Computed values

the Wannier-Mott model (on r2SCAN's masses and permittivity) gives tetragonal ordered Mg0.5Cd0.5Se (P-4m2) (remark: by the Wannier-Mott model) a binding energy of the lowest singlet exciton on G0W0's levels of 0.061 eV.